DFT results

Q: What does rVV10 give for H-phase Ti2AlC?
A: The unit cell volume (8 atoms) is 112.4 Å³.

Task: estimate the r2SCAN+rVV10 result for Tl5Nb2S4Br9 (Immm).
Answer: unit cell volume (40 atoms) 1149 Å³ and volume per atom 28.72 Å³

Q: What does PBEsol give for delafossite copper aluminum oxide (R-3m)?
A: The unit cell volume (hexagonal axes) is 119.0 Å³ and the number of atoms in the cell is 12.

Task: estimate the r2SCAN result for Sm23Mg4Pt7 (P6_3mc).
Answer: unit cell volume 1950 Å³ and number of atoms in the cell 68